According to PBEsol+U+V (U and V by linear response), Cu3ZnV4O14 (P1, #1) (element: Cu) has a largest moment of an atom by PBEsol+U+V of 0.75 μB.